DFT results

Formula	Symmetry	Method	Unit cell volume (Z = 2) [Å³]
SnNbS₄	No. 12	rVV10	269.4